DFT results

Task: estimate the PBE result for K$_{3}$B$_{6}$O$_{10}$Cl (#160).
Answer: unit-cell volume (hexagonal axes) 811.8 Å³, number of atoms in the cell 60 and volume per atom 13.53 Å³

Task: estimate the r2SCAN result for Hf2Cu2GaSiAs2 (P-4m2).
Answer: volume of the unit cell (8 atoms) 128.4 Å³ and volume per atom 16.05 Å³

Task: estimate the r2SCAN result for Fe$_{2}$Co (#164).
Answer: unit-cell volume (3 atoms) 34.38 Å³

Q: What does SevenNet-l3i5 (machine-learned potential) give for Cs$_{2}$HfBr$_{3}$I$_{3}$ (#160)?
A: The conventional cell volume (hexagonal axes, Z = 3) is 1183 Å³.

Task: estimate the r²SCAN+D3(BJ) result for Pt$_{2}$Se$_{3}$Te (#6).
Answer: cell volume V 262.7 Å³ and number of formula units Z 2

Q: What does r2SCAN give for V$_{5}$S$_{4}$ (#87)?
A: The unit cell volume is 266.8 Å³, the number of atoms in the cell is 18 and the volume per atom is 14.82 Å³.

Task: estimate the PBE0 result for Fe$_{4}$O$_{5}$ (#63).
Answer: unit cell volume (36 atoms) 355.7 Å³

Task: estimate the r²SCAN+D4 result for Hg2AsI (Pmma).
Answer: conventional cell volume 529.9 Å³ and number of formula units Z 4

Task: estimate the HSE06 result for CaYLi2In2 (P-3m1).
Answer: cell volume V 153.1 Å³ and number of formula units Z 1

Task: estimate the PBEsol result for Cu$_{3}$TaSe$_{4}$ (#215).
Answer: unit cell volume 169.8 Å³, number of formula units Z 1 and volume per atom 21.23 Å³

Task: estimate the PBEsol result for bct Sn (#139).
Answer: cell volume V 52.34 Å³ and number of atoms in the cell 2

Task: estimate the PBE+D3(BJ) result for MoTaS$_{2}$Te$_{2}$ (#187).
Answer: unit cell volume (6 atoms) 126.0 Å³ and volume per atom 21.00 Å³

Q: What does PET-OMat-S (machine-learned potential) give for SbP (#12)?
A: The volume of the conventional unit cell (8 atoms) is 227.6 Å³.

Task: estimate the r2SCAN result for Sm2Cr2C3 (C2/m).
Answer: unit cell volume (14 atoms) 197.8 Å³

Task: estimate the PBEsol result for In$_{3}$Ga$_{3}$P$_{4}$Sb$_{2}$ (#156).
Answer: unit-cell volume (12 atoms) 306.0 Å³

Q: What does PBEsol give for HfTi2V2N5 (R3m)?
A: The unit cell volume (hexagonal axes) is 281.4 Å³ and the number of formula units Z is 3.

Task: estimate the SevenNet-l3i5 (machine-learned potential) result for RuRh$_{3}$Al$_{4}$ (#47).
Answer: conventional cell volume (Z = 1) 108.0 Å³

Q: What does PBEsol give for MnFe$_{2}$Pd$_{3}$Ni$_{6}$ (#25)?
A: The unit cell volume (Z = 1) is 142.7 Å³ and the volume per atom is 11.89 Å³.

Task: estimate the PBEsol result for SnGeO$_{4}$ (#109).
Answer: unit cell volume 260.1 Å³ and number of formula units Z 4

Task: estimate the PET-OMAD-S (machine-learned potential) result for AlPO$_{4}$ (#82).
Answer: cell volume (Z = 2) 189.4 Å³

Q: What does MACE-MPA-0 (machine-learned potential) give for Pb2CuCdO4 (P4/mmm)?
A: The cell volume is 136.2 Å³, the number of formula units Z is 1 and the volume per atom is 17.03 Å³.

Task: estimate the r2SCAN result for BeGeN2 (I-42d).
Answer: unit cell volume (Z = 4) 147.0 Å³ and volume per atom 9.190 Å³

Q: What does r2SCAN give for FeRhIr (#99)?
A: The unit-cell volume is 80.46 Å³ and the number of formula units Z is 2.

Task: estimate the PBEsol result for CdGeNAs (#156).
Answer: unit-cell volume (Z = 1) 77.53 Å³